Computed values

Crystal, Symmetry, Functional, Result
CaMnGeO5, #15, PBE+U, unit cell volume (Z = 4) 382.1 Å³; volume per atom 11.94 Å³
PtCdF6, R-3, PBEsol, unit cell volume (hexagonal axes) 333.5 Å³; number of formula units Z 3; volume per atom 13.90 Å³
Zr2Sn, #139, PBEsol, unit cell volume 265.5 Å³; number of atoms in the cell 12; volume per atom 22.12 Å³
Cs2LiW2NSe6, #113, r²SCAN+rVV10, unit cell volume (24 atoms) 802.3 Å³; volume per atom 33.43 Å³